Q: What does HSE give for interstitial Ge in Ge3SiO8 (P3221) (remark: further charges may be stable)?
A: The transition level above valence band (+4/+2) is 1.05 eV, the transition level below conduction band (+4/+2) is 4.89 eV, the transition level above valence band (+2/0) is 3.31 eV and the transition level below conduction band (+2/0) is 2.63 eV.

Task: estimate the r²SCAN result for Cm3P2S (#71).
Answer: field gradient Vzz (P) 0.41 ×10²¹ V/m², field gradient's asymmetry (P) 0.85, field gradient Vzz (S) -0.54 ×10²¹ V/m², field gradient's asymmetry (S) 0.99, quadrupole coupling size (S) 0.903 MHz and highest NQR line (S) 0.520 MHz

Task: estimate the r²SCAN result for Gd3NbO7 (Pnma).
Answer: rms displacement along one axis at 0 K (Gd) 0.032 Å, rms displacement along one axis at 0 K (Nb) 0.032 Å and rms displacement along one axis at 0 K (O) 0.059 Å

Q: What does r2SCAN + SOC give for Ni6IrZn (P4/mmm)?
A: The spin magnetisation is 0.61 T.

Task: estimate the r2SCAN+rVV10 result for Sb3Se4 (C2/m).
Answer: plasma frequency along a 3.17 eV, plasma frequency along b 2.01 eV, plasma frequency along c 1.28 eV and highest plasma frequency of any direction 3.19 eV

Task: estimate the GGA-PBEsol result for TaMo3 (#129).
Answer: density of states within about 0.2 eV of the Fermi level 0.438 states/eV per atom

Task: estimate the r2SCAN+U result for CoF2 (P42/mnm).
Answer: hole mass (in the ab plane) 9.2 m_e and hole mass (along c) 7.7 m_e

Task: estimate the HSE06 + SOC result for valence-band holes in SrAl2Sb2 (#166).
Answer: Seebeck coefficient at 900 K (doping 1e+19 per cm³) 118 μV/K and Seebeck coefficient at 900 K (doping 1e+20 per cm³) 103 μV/K

Q: What does r2SCAN+U give for LiUO3 (R3c)?
A: The nearest neighbours (Li–O) is 1.94 Å and the nearest neighbours (U–O) is 2.16 Å.

Task: estimate the r²SCAN result for Y2AcS4 (Cmcm).
Answer: unscreened plasma energy of free electrons 2.53 eV, least unscreened plasma energy over polarisations 1.55 eV, lowest plasmon 1.61 eV, width of clear window above plasmon 2.22 eV, sunlight absorbed by an opaque piece 72 % and daylight through a 10 nm film 89 %

Task: estimate the r2SCAN+D3(BJ)-ATM result for C18H10Br2O2S2 (#14).
Answer: hole mass (harmonic mean over directions) 4.241 m_e

Q: What does r2SCAN with the coupling to phonons give for Li3MgSi4 (C2)?
A: The Sommerfeld coefficient γ in r2SCAN is 7.34 mJ/(mol K²).

Q: What does OFR2 give for NbIr2 (#191)?
A: The formation energy is -0.3 eV per atom.

Task: estimate the r²SCAN result for Sr2CaB6O12 (#148).
Answer: volume 12 Å³ per atom

Task: estimate the r2SCAN+rVV10 result for La2ZnInSe5 (#36).
Answer: resistivity times mean free path along worst axis 55.9 ×10⁻¹⁶ Ω m²

Task: estimate the HSE result for Rb3CaHg2F9 (#164).
Answer: calculated least direct gap 3.95 eV, calculated band gap with spin-orbit coupling 3.84 eV and calculated least direct gap with spin-orbit coupling 3.84 eV